Simulation summary

When chalcopyrite AgGaS2 is calculated with r2SCAN + spin-orbit coupling, the Seebeck coefficient Sa of the undoped material at 900 K is -675 μV K⁻¹ and the Sc (undoped, 900 K) is -718 μV K⁻¹. When the platinum gold fluoride PtAu2F6 (space group P2_1/c, #14) is calculated with r2SCAN + spin-orbit coupling (remark: The undoped crystal's own electrons and holes change the coefficient by 10 μV/K or more up to 10¹⁹ per cm³ at 600 K and up to 10²⁰ at 900 K, and the second set's often at heavier doping and lower temperature too. Those values hang on the gap, and on giving electrons and holes the same relaxation time. r2SCAN usually makes a gap too narrow. HSE06 gives these bands a gap of 1.52 eV), the undoped Seebeck coefficient along the best-conducting direction at 300 K is 255 μV K⁻¹, the undoped Seebeck coefficient along the best-conducting direction at 600 K is 173 μV K⁻¹, the undoped Seebeck coefficient along the best-conducting direction at 900 K is 149 μV K⁻¹, the intrinsic S at T = 300 K along the principal axis with the second-largest σ is -516 μV K⁻¹, the intrinsic S at T = 600 K along the principal axis with the second-largest σ is -489 μV K⁻¹ and the intrinsic S at T = 900 K along the principal axis with the second-largest σ is -407 μV K⁻¹. When Sb3SeS3 (space group P-1, #2) is calculated with HSE06 + spin-orbit coupling, the Seebeck coefficient α without doping (third most conductive axis, T = 300 K) is 22 μV K⁻¹, the Seebeck coefficient α without doping (third most conductive axis, T = 600 K) is 39 μV K⁻¹ and the Seebeck coefficient α without doping (third most conductive axis, T = 900 K) is 47 μV K⁻¹. When the strontium rhodium germanide SrRh2Ge2 (space group I4/mmm, #139) is calculated with r2SCAN + spin-orbit coupling (remark: The undoped crystal's own electrons and holes change the coefficient by 10 μV/K or more up to 10²¹ per cm³ at 300 K, up to 10²¹ at 600 K and up to 10²¹ at 900 K, and the second set's often at heavier doping and lower temperature too. Those values, of which some even have their sign reversed, hang on the overlap, and on giving electrons and holes the same relaxation time), the Seebeck coefficient Sa of the undoped material at 300 K is -4 μV K⁻¹, the Seebeck coefficient Sa of the undoped material at 600 K is -7 μV K⁻¹, the Seebeck coefficient Sa of the undoped material at 900 K is -8 μV K⁻¹, the Sc (undoped, 300 K) is 2 μV K⁻¹, the Sc (undoped, 600 K) is 4 μV K⁻¹ and the Sc (undoped, 900 K) is 5 μV K⁻¹. When Cd3O2S (space group Cc) is calculated with r2SCAN + spin-orbit coupling (remark: The undoped crystal's own electrons and holes change the coefficient by 10 μV/K or more up to 10¹⁹ per cm³ at 600 K and up to 10²⁰ at 900 K, and the second set's often at heavier doping and lower temperature too. Those values, of which some even have their sign reversed, hang on the gap, and on giving electrons and holes the same relaxation time. r2SCAN usually makes a gap too narrow. HSE06 gives these bands a gap of 1.14 eV), the Seebeck coefficient α without doping (third most conductive axis, T = 300 K) is -651 μV K⁻¹, the Seebeck coefficient α without doping (third most conductive axis, T = 600 K) is -322 μV K⁻¹ and the Seebeck coefficient α without doping (third most conductive axis, T = 900 K) is -220 μV K⁻¹. When Te3Se4 (space group C2/m) is calculated with r2SCAN + spin-orbit coupling (remark: The undoped crystal's own electrons and holes change the coefficient by 10 μV/K or more up to 10²¹ per cm³ at 300 K, up to 10²¹ at 600 K and up to 10²¹ at 900 K, and the second set's often at heavier doping and lower temperature too. Those values, of which some even have their sign reversed, hang on the overlap, and on giving electrons and holes the same relaxation time. r2SCAN can close a real gap. HSE06 gives these bands no gap), the Seebeck coefficient α without doping (third most conductive axis, T = 300 K) is -6 μV K⁻¹, the Seebeck coefficient α without doping (third most conductive axis, T = 600 K) is -11 μV K⁻¹ and the Seebeck coefficient α without doping (third most conductive axis, T = 900 K) is -12 μV K⁻¹. We ran r2SCAN + spin-orbit coupling on Ba2ZnBiAs (space group P21/m) (remark: The undoped crystal's own electrons and holes change the coefficient by 10 μV/K or more up to 10¹⁸ per cm³ at 600 K and up to 10¹⁹ at 900 K, and the second set's often at heavier doping and lower temperature too. Those values hang on the gap, and on giving electrons and holes the same relaxation time. r2SCAN usually makes a gap too narrow. HSE06 gives these bands a gap of 0.57 eV) and found that its undoped Seebeck coefficient at 300 K is 283 μV K⁻¹, its undoped Seebeck coefficient at 600 K is 138 μV K⁻¹ and its undoped Seebeck coefficient at 900 K is 85 μV K⁻¹. We ran HSE06 + spin-orbit coupling on the barium strontium bismuth oxide BaSr3Bi4O12 (space group P1, #1) and found that its undoped Seebeck coefficient along the best-conducting direction at 600 K is -231 μV K⁻¹, its undoped Seebeck coefficient along the best-conducting direction at 900 K is -194 μV K⁻¹, its intrinsic S at T = 600 K along the principal axis with the second-largest σ is -263 μV K⁻¹, its intrinsic S at T = 900 K along the principal axis with the second-largest σ is -168 μV K⁻¹, its Seebeck coefficient α without doping (third most conductive axis, T = 600 K) is -559 μV K⁻¹ and its Seebeck coefficient α without doping (third most conductive axis, T = 900 K) is -320 μV K⁻¹. When the magnesium cadmium selenide MgCd2Se3 (space group Imm2, #44) is calculated with r2SCAN + spin-orbit coupling, the Seebeck coefficient Sa of the undoped material at 900 K is -612 μV K⁻¹, the intrinsic Seebeck coefficient along the b axis at 900 K is -732 μV K⁻¹ and the Sc (undoped, 900 K) is -690 μV K⁻¹. When the cesium palladium arsenide Cs2PdAs2 (space group Cmcm, #63) is calculated with r2SCAN + spin-orbit coupling (remark: The undoped crystal's own electrons and holes change the coefficient by 10 μV/K or more up to 10¹⁹ per cm³ at 900 K, and the second set's often at heavier doping and lower temperature too. Those values hang on the gap, and on giving electrons and holes the same relaxation time. r2SCAN usually makes a gap too narrow. HSE06 gives these bands a gap of 1.40 eV), the Seebeck coefficient Sa of the undoped material at 600 K is -783 μV K⁻¹, the Seebeck coefficient Sa of the undoped material at 900 K is -555 μV K⁻¹, the intrinsic Seebeck coefficient along the b axis at 600 K is -809 μV K⁻¹, the intrinsic Seebeck coefficient along the b axis at 900 K is -584 μV K⁻¹, the Sc (undoped, 600 K) is 342 μV K⁻¹ and the Sc (undoped, 900 K) is 208 μV K⁻¹. We ran r2SCAN + spin-orbit coupling on Ca2PtO4 (space group Pbam) (remark: The undoped crystal's own electrons and holes change the coefficient by 10 μV/K or more up to 10¹⁸ per cm³ at 900 K, and the second set's often at heavier doping and lower temperature too. Those values hang on the gap, and on giving electrons and holes the same relaxation time. r2SCAN usually makes a gap too narrow. HSE06 gives these bands a gap of 2.85 eV) and found that its undoped Seebeck coefficient at 900 K is -243 μV K⁻¹. When ordered CdTe0.75Se0.25 (space group Pmm2, #25) is calculated with r2SCAN + spin-orbit coupling (remark: The undoped crystal's own electrons and holes change the coefficient by 10 μV/K or more up to 10¹⁸ per cm³ at 900 K, and the second set's often at heavier doping and lower temperature too. Those values hang on the gap, and on giving electrons and holes the same relaxation time. r2SCAN usually makes a gap too narrow. HSE06 gives these bands a gap of 1.16 eV), the Seebeck coefficient Sa of the undoped material at 600 K is -394 μV K⁻¹, the Seebeck coefficient Sa of the undoped material at 900 K is -268 μV K⁻¹, the intrinsic Seebeck coefficient along the b axis at 600 K is -594 μV K⁻¹, the intrinsic Seebeck coefficient along the b axis at 900 K is -398 μV K⁻¹, the Sc (undoped, 600 K) is -526 μV K⁻¹ and the Sc (undoped, 900 K) is -349 μV K⁻¹.